At the SCAN level, rock-salt chromium monocarbide shows a unit cell volume of 66.29 Å³ and a number of formula units Z of 4.
At the GGA-PBEsol level, tetragonal Ca4AuCu (No. 97) shows a cell volume of 335.0 Å³ and a number of atoms in the cell of 12.
According to r²SCAN, Li4FeSbPo2O12 (P1) has a unit-cell volume (Z = 1) of 214.8 Å³.
According to r2SCAN+U, LaNpF6 (Amm2) has a unit cell volume of 217.3 Å³, a number of atoms in the cell of 16 and a volume per atom of 13.58 Å³.
According to EAM (force field), monoclinic Co2Pt2Ni3 (No. 8) has a unit-cell volume of 164.8 Å³ and a number of atoms in the cell of 14.
According to HSE, orthorhombic ZrSn7O16 (No. 71) has a conventional cell volume of 582.2 Å³ and a number of formula units Z of 2.
At the SevenNet-l3i5 (machine-learned potential) level, cubic NiLa3O (No. 221) shows a cell volume V of 128.8 Å³ and a number of atoms in the cell of 5.
According to r²SCAN, V2Ni13 (P-1) has a unit cell volume of 160.3 Å³ and a number of atoms in the cell of 15.
According to r2SCAN+rVV10, Pt2Se3 (R-3m) has a unit-cell volume (hexagonal axes) of 607.5 Å³ and a number of atoms in the cell of 30.
According to AM05, Cs3Au2I (P4/mmm) has a unit-cell volume (6 atoms) of 249.5 Å³ and a volume per atom of 41.58 Å³.
At the HSE06+D3(BJ) level, SnZnSe2 (P3m1) shows a unit-cell volume (8 atoms) of 211.9 Å³.
According to GGA-PBE, rhombohedral selenium (Se) (No. 148) has a cell volume V (hexagonal axes) of 594.7 Å³ and a number of atoms in the cell of 18.
According to r²SCAN, cubic TiTa4Re11 (No. 221) has a volume of the unit cell (Z = 1) of 247.8 Å³.
According to r²SCAN, CsPbH3 (R3m) has a unit cell volume (hexagonal axes) of 349.5 Å³, a number of formula units Z of 3 and a volume per atom of 23.30 Å³.
At the GGA-PBE level, tetragonal PdNiGe (No. 129) shows a conventional cell volume (Z = 2) of 83.47 Å³.
At the PBE+D3(BJ) level, trigonal Li2Ga2SSe3 (No. 156) shows a cell volume (8 atoms) of 152.6 Å³.
At the SOGGA level, tetragonal ZrTi3Au4In8 (No. 139) shows a cell volume of 602.9 Å³ and a number of formula units Z of 2.
At the PET-OMat-S (machine-learned potential) level, MoCo2 (I41/amd) shows a cell volume (Z = 8) of 289.1 Å³.
According to GGA-PBE, TiTaGeSi3 (C2) has a volume of the conventional unit cell (Z = 2) of 178.5 Å³ and a volume per atom of 14.87 Å³.
At the LDA level, Al2NP (P-4m2) shows a unit cell volume of 57.78 Å³ and a number of atoms in the cell of 4.
According to r2SCAN+U, Cu2Ti8O17 (P-1) has a unit cell volume (Z = 2) of 722.5 Å³.
At the LDA level, B2 MgY (Pm-3m) shows a unit cell volume (2 atoms) of 50.85 Å³.
At the r²SCAN level, tetragonal FeBe (No. 123) shows a unit cell volume (2 atoms) of 19.16 Å³.
At the r²SCAN level, rhombohedral AgAuSrSnCl6 (No. 146) shows a conventional cell volume (hexagonal axes, Z = 3) of 872.0 Å³ and a volume per atom of 29.07 Å³.